Computed values

r2SCAN+U+rVV10 gives Cl2FeH2 in Cccm, no. 66 an energy of formation of -0.7 eV/atom.